DFT results

ScMn2 (Cmcm)
functional: r2SCAN+DMFT at 600 K with a fixed double counting, paramagnetic, with an assumed rate for phonons
ρ_DMFT(600 K): 124 uOhm cm